Simulation summary

Task: estimate the r²SCAN result for ordered ScTe0.2Se0.8 in Immm, No. 71.
Answer: ρ × λ (worst axis) 14.6 ×10⁻¹⁶ Ω m²

Q: What does GAM give for the magnesium hafnium boride MgHf2B6 in P6/mmm, No. 191?
A: The volume per atom is 9.3 Å^3/atom.

Task: estimate the HSE06 + SOC result for the copper gallium tin selenide CuGaSnSe4 in I-4, No. 82.
Answer: thermoelectric power of the undoped crystal at 900 K -403 μV/K

Q: What does r²SCAN give for La3CS2 in Fddd, No. 70?
A: The D_calc is 5.62 g/cm³, the E_compound − E_competing phases is 8 meV/atom, the cohesive energy per atom is 5.95 eV per atom and the total density of states (TDOS) at EF is 0.29 per eV per atom.

Task: estimate the r2SCAN+rVV10 result for the indium selenide In2Se3 in C2/m, No. 12 (at a temperature of 300 K).
Answer: cubic anharmonicity of the forces at classical thermal amplitudes as a percentage of the harmonic term 21, % of heat-carrying phonon scattering from 4ph processes 12 and coherences' conductivity κC as a percentage of total lattice thermal conductivity 29

Task: estimate the r²SCAN result for Hf2Pd9Ag intermetallic in P4/mmm, No. 123.
Answer: bare intraband plasma frequency ħω_p 4.01 eV, unscreened plasma energy (minimum over polarisation directions) 2.35 eV, lowest plasmon excitation energy 9.23 eV, solar absorptivity of the opaque material 44 %, luminous transmittance of a 10 nm thick film 11 % and bandwidth of hyperbolic dispersion 0.00 eV

Task: estimate the r²SCAN result for Mg2Ir2Sn intermetallic in C2/c, No. 15.
Answer: Re εr at 633 nm wavelength 3.9 and imaginary part of the dielectric function at 633 nm 19

Q: What does r2SCAN+rVV10 give for CrMoSe2S2 in P-6m2, No. 187 (at a temperature of 300 K)?
A: The phonon thermal conductivity in the a direction inside one 100 nm grain is 28 W m-1 K-1, the b-axis lattice thermal conductivity of a single 100 nm grain is 28 W m-1 K-1 and the κL ∥ c (within one 100 nm grain) is 0.53 W m-1 K-1.

Task: estimate the r²SCAN result for Pd3Au2Bi intermetallic in P-3m1, No. 164.
Answer: reflectance at 450 nm 54 %, reflectance at 550 nm 56 %, reflectance at 633 nm 53 % and reflectance at 650 nm 53 %

Q: What does HSE give for the lanthanum titanium selenide LaTi4Se8 in R-3m, No. 166?
A: The size of the largest magnetic moment inside any titanium atomic sphere is 0.81 μ_B.

Q: What does r2SCAN + SOC give for mobile holes (h⁺) in SnH5C2PO3 in Cc, No. 9?
A: The (S²σ/τ)_max at T = 300 K is 14 ×10¹⁰ W/(m K² s), the (S²σ/τ)_max at T = 600 K is 18 ×10¹⁰ W/(m K² s) and the (S²σ/τ)_max at T = 900 K is 20 ×10¹⁰ W/(m K² s).

Task: estimate the r2SCAN+rVV10 result for the zinc gold iodide ZnAu2I4 in I-42m, No. 121.
Answer: energy separation ΔE to the next valence band 0.00 eV

Q: What does r²SCAN give for a Ti atom occupying a Sc lattice site (site 1 of 3) in ordered Sc0.75Al0.25N in Pmmn, No. 59 (16.7% Ti substitution)?
A: The a is 3.067 Å, the b is 4.418 Å, the lattice constant c is 12.33 Å, the mean dopant–neighbour distance over the 6 closest atoms is 2.154 Å and the ΔV_atom/V_atom is -2.636 %.

Q: What does r2SCAN with HSE06 band edges give for a Mg atom occupying an Y lattice site in BaY4Si5O17 in P21/m, No. 11 (Wyckoff position 4f (0.35, 0.66, 0.02), growth conditions most favorable for the defect)?
A: The defect formation energy at the valence band maximum (q = +1) is 2.12 eV, the defect formation energy at the valence band maximum (q = 0) is 2.04 eV and the defect formation energy at the valence band maximum (q = -1) is 3.35 eV.

Q: What does DFT-LDA give for ordered KLiSe0.5S0.5 in Imma, No. 74?
A: The G_VRH is 18.98 GPa, the modulus of elasticity (Hill average) is 47.73 GPa, the highest zone-center phonon frequency of the computed cell is 410.9 cm^-1, the KLiSe–KLiS mixing energy (P4/nmm endmembers as reference) is 4.664 meV/atom, the VRH Poisson's ratio is 0.258 and the isotropic aggregate VP is 4.681 km s⁻¹.

Task: estimate the r2SCAN + SOC result for RbIrPbH6 in P3m1.
Answer: energy separation of the spin-split valence bands 160 meV, spin splitting of the conduction band 74 meV and CB spin-splitting coefficient α 0.58 eV Å

Task: estimate the r²SCAN result for the (-112) surface of yttrium niobium oxide Y11Nb3O24 in P1, No. 1 (top layer O, then 5 O, from the bulk band edges).
Answer: conduction band minimum below the vacuum level 2.76 eV

Q: What does r²SCAN give for Ag3Se4Cl in R3m, No. 160?
A: The volume per atom is 27.2 Å^3/atom.

Q: What does r²SCAN give for the iron bismuth oxide Fe2BiO in P21/m, No. 11 (remark: not an altermagnet)?
A: The maximum spin polarization of the current over all directions is 0.00 %, the maximum altermagnetic spin splitting is 0.00 eV and the average altermagnetic (AM) splitting of opposite-spin bands is 0.000 eV.

Task: estimate the r²SCAN result for VPd6Au intermetallic in P4/mmm, No. 123.
Answer: incompressibility 182 GPa

Q: What does PET-OMAD-S (machine-learned potential) give for YNbN2 in P63/mmc?
A: The incompressibility is 227 GPa.

Task: estimate the r²SCAN result for Li2CaSiO4 in I-42m, No. 121 (remark: signs depend on the cell's orientation).
Answer: nonlinear optical coefficient d14 -0.44 pm/V

Q: What does r²SCAN give for TiVSi4 in P6422?
A: The formation energy from the elements is -0.48 eV per atom.

Task: estimate the r²SCAN result for luzonite-type In0.25Ga0.75As.
Answer: slope of Eg(T) at 300 K from lattice expansion alone -0.11 meV/K, band gap shift due to zero-point lattice expansion -25 meV and ΔEg(300 K) from thermal expansion (incl. zero-point) -41 meV

Q: What does r2SCAN+rVV10 give for InSnBi intermetallic in F-43m, No. 216?
A: The theoretical bandgap is 0.00 eV.

Q: What does DFT-LDA give for ZrInSeS in R3m (remark: doubtful: it includes the strain energy of another functional's geometry)?
A: The formation energy from the elements is -1.14 eV per atom.

Q: What does HSE give for the silver manganese bromide Ag2MnBr6 in Pnnm, No. 58?
A: The theoretical bandgap is 0.00 eV.

Q: What does r2SCAN + SOC give for mobile holes (h⁺) in chalcopyrite BeGeAs2 (remark: The undoped crystal's own electrons and holes change the coefficient by 10 μV/K or more up to 10¹⁸ per cm³ at 900 K, and the second set's often at heavier doping and lower temperature too. Those values hang on the gap, and on giving electrons and holes the same relaxation time. r2SCAN usually makes a gap too narrow. HSE06 gives these bands a gap of 1.19 eV)?
A: The Seebeck coefficient α for a doping density of 1e+18/cm³ at 600 K is 541 μV/K, the Seebeck coefficient α for a doping density of 1e+19/cm³ at 600 K is 346 μV/K, the Seebeck coefficient α for a doping density of 1e+20/cm³ at 600 K is 174 μV/K and the Seebeck coefficient α for a doping density of 1e+21/cm³ at 600 K is 66 μV/K.

Task: estimate the r2SCAN+rVV10 result for a small electron polaron in zinc indium selenide Zn3In2Se6 in R3, No. 146 (remark: no self-trapped carrier was found).
Answer: self-trapping energy EST 0.00 eV

Q: What does GGA-PBEsol give for Ga2AlBSb4 in P3m1, No. 156?
A: The volume per atom is 25.9 Å^3/atom.

Task: estimate the r²SCAN result for the aluminum germanide Al4Ge3 in P-4m2, No. 115.
Answer: formation energy from the elements 0.01 eV per atom

Q: What does r2SCAN+rVV10 with HSE06 band edges give for a film of Ru(0001) on SrZn2As2(0001) (remark: this method failed a lab check: a barrier's change between two metals on one substrate)?
A: The Schottky barrier to the conduction band is 0.27 eV and the Schottky barrier to the valence band is 0.81 eV.